Simulation summary

According to r2SCAN meta-GGA, intermetallic La2Au2Ga in P4/mbm, tetragonal has a N(E_F) including spin-orbit coupling of 0.60 per eV per atom.